DFT results

Task: estimate the DFT (PBEsol) result for Ca2CoCu2O5 (No. 65) (remark: doubtful: the cell and its end members may not have kept one structure).
Answer: Ca2Cu3O5–Ca2Co3O5 mixing energy (Cmmm endmembers as reference) 11.78 meV/atom